Computed values

- Nb3MoIr4 (#47): r2SCAN meta-GGA volume 15.6 Å³ per atom
- ZrCrB4 (#55): r2SCAN meta-GGA states at the Fermi level 0.30 per eV per atom
- Ca4Pd (Ibam): r2SCAN meta-GGA mean Bader charge (Pd) -2.94 e
- wurtzite AlN (P63mc), Zn on Al's site next to Zr on Al's site: HSE06 hybrid DFT net spin moment (charge +1) 1 μB, net spin moment (charge 0) 0 μB, net spin moment (charge -1) 1 μB
- BaGa2Ge2O8 (#15): r2SCAN meta-GGA mean Bader charge (Ba) 1.70 e, mean Bader charge (Ga) 1.98 e, mean Bader charge (Ge) 2.49 e, mean Bader charge (O) -1.33 e
- RbSrSiO3(OH) (#4): r²SCAN shifted to the HSE06 gap onset of direct absorption at 1 per μm 6.67 eV, calculated onset above band gap 0.93 eV, onset of direct absorption at 10 per μm 7.34 eV, direct absorption at 589 nm 0.00 per μm, efficiency of an ideal solar cell 0.5 μm thick by direct absorption 0.0 %
- chromium(III) selenide (Cr2Se3) (#163): HSE06 hybrid DFT calculated band gap 0.00 eV
- CdBiSb (#12): r²SCAN+rVV10 permittivity at 633 nm (ε1) -25, permittivity at 633 nm (ε2) 17